Computed values

r2SCAN+rVV10 and r2SCAN gives orthorhombic Cs<sub>2</sub>S<sub>3</sub> [Cmc2<sub>1</sub>] a Raman shift of the strongest line of 465 cm⁻¹, a percentage contribution of the strongest mode to the total integrated Raman intensity of 31, a Raman efficiency of the strongest peak of 530 ×10⁻⁹ per cm per sr, a Raman scattering efficiency dS/dΩ summed over all modes of 1700 ×10⁻⁹ per cm per sr and an orientationally averaged clamped-ion permittivity of 3.70.